{"formula": "Ge4Se5S", "sg": "C2/m", "xc": "DFT (LDA)", "DOS near E_F (about ±0.2 eV) [states/eV per atom]": 0.327}